Computed values

GGA-PBEsol gives Zn4Se5O3 (P-43m) a volume of the unit cell (Z = 1) of 197.9 Å³. GGA-PBEsol predicts that AlCd2NaS4 (I-42m, No. 121) has a volume of the unit cell of 377.4 Å³, a number of atoms in the cell of 16 and a volume per atom of 23.59 Å³. GGA-PBEsol gives Ge4Ni3SnY2 (P-4m2, No. 115) a volume of the unit cell (Z = 1) of 169.2 Å³ and a volume per atom of 16.92 Å³. r²SCAN gives BeRbS4V (I-4, No. 82) a volume of the unit cell (Z = 2) of 346.4 Å³. GGA-PBEsol predicts that GaInN6Sc4 (Cm, No. 8) has a volume of the unit cell of 267.9 Å³, a number of atoms in the cell of 24 and a volume per atom of 11.16 Å³. PET-OMat-S (machine-learned potential) gives EuSiZn (Immm, No. 71) a volume of the unit cell (12 atoms) of 264.9 Å³. r2SCAN+rVV10 gives AgGe5Te6 (C2/m, No. 12) a volume of the unit cell of 615.4 Å³ and a number of formula units Z of 2. r2SCAN+D3(BJ) gives BaCuO2 (P4/mmm, No. 123) a volume of the unit cell (Z = 1) of 59.55 Å³. MACE-MPA-0+D3(BJ) (machine-learned potential) gives BiF3 (Cmcm, No. 63) a volume of the unit cell (16 atoms) of 219.5 Å³ and a volume per atom of 13.72 Å³. rev-vdW-DF2 gives GeNb2O8Sr (C2/m, No. 12) a volume of the unit cell of 364.1 Å³ and a number of formula units Z of 2. GGA-PBE gives purple plague (Al2Au) a volume of the unit cell of 223.5 Å³ and a number of atoms in the cell of 12. r2SCAN+rVV10 gives Br2F4PbSn2 (C2/m, No. 12) a volume of the unit cell of 383.9 Å³ and a number of atoms in the cell of 18. SevenNet-l3i5 (machine-learned potential) predicts that SnSi2O6 (C222) has a volume of the unit cell (18 atoms) of 297.9 Å³. r²SCAN predicts that ScSe2 (C2/m, No. 12) has a volume of the unit cell of 277.9 Å³, a number of atoms in the cell of 12 and a volume per atom of 23.16 Å³. r²SCAN predicts that K2NiF4-type Ca2GeO4 has a volume of the unit cell of 163.0 Å³ and a number of formula units Z of 2. r²SCAN predicts that AlCa2Ge3Pt4 (P-4m2, No. 115) has a volume of the unit cell of 185.4 Å³ and a number of formula units Z of 1. PET-OMat-S (machine-learned potential) predicts that NaCl (P63/mmc) has a volume of the unit cell of 111.9 Å³, a number of atoms in the cell of 4 and a volume per atom of 27.98 Å³. vdW-DF3-opt2 predicts that CGe3Pb2Sn2 (Pmm2, No. 25) has a volume of the unit cell (Z = 1) of 217.7 Å³. GGA-PBEsol gives Ge2NbSi2Ti (F222, No. 22) a volume of the unit cell of 357.1 Å³, a number of formula units Z of 4 and a volume per atom of 14.88 Å³. r²SCAN gives Al7Hf6 (R-3m, No. 166) a volume of the unit cell (hexagonal axes) of 705.9 Å³ and a number of formula units Z of 3. r2SCAN+U predicts that BaDy2NiO5 (Immm) has a volume of the unit cell (Z = 2) of 245.7 Å³ and a volume per atom of 13.65 Å³. r2SCAN+rVV10 gives Cr2K3Te6V (C2/m, No. 12) a volume of the unit cell (Z = 2) of 698.6 Å³. r²SCAN gives Nb4CN2 (I-4m2) a volume of the unit cell (Z = 2) of 169.9 Å³ and a volume per atom of 12.14 Å³. PET-OMAD-S (machine-learned potential) predicts that ZrTiN2 (C2/m) has a volume of the unit cell of 169.6 Å³ and a number of formula units Z of 4.